Computed values

Formula & Symmetry & System & Functional & Result \\
\hline
Ac$_2$NiAlO$_6$ & I4/mmm, no. 139 & double counting: following, kelvin: 600 & PBEsol+DMFT at 600 K, paramagnetic & DMFT band gap in the paramagnetic phase 0.0 eV; largest long-lived local moment of the paramagnet along a single axis from dynamical mean-field theory 1.0 Bohr magnetons; largest single-axis instantaneous local moment from dynamical mean-field theory 1.36 Bohr magnetons \\
CrCl$_2$ & Pnnm, no. 58 & double counting: following, kelvin: 600 & PBEsol+DMFT at 600 K, paramagnetic & DMFT band gap in the paramagnetic phase 1.7 eV; largest long-lived local moment of the paramagnet along a single axis from dynamical mean-field theory 4.0 Bohr magnetons \\